## HfZr2N in #36
r²SCAN results
electron phonon coupling lambda: 0.32
three lowest branches share of lambda: 17 %
superconducting temperature: 0.00 K
superconducting temperature anisotropic: 0.00 K
Sommerfeld coefficient with phonon enhancement: 7.3 mJ/(K² mol of formula units)
states of both spins at Fermi level: 0.59 per eV per atom

## W3Mo in #139
PBEsol + spin-orbit coupling results
electron phonon coupling lambda: 0.29
three lowest branches share of lambda: 12 %
superconducting temperature: 0.00 K
superconducting temperature anisotropic: 0.00 K
Sommerfeld coefficient with phonon enhancement: 5.3 mJ/(K² mol of formula units)
states of both spins at Fermi level: 0.44 per eV per atom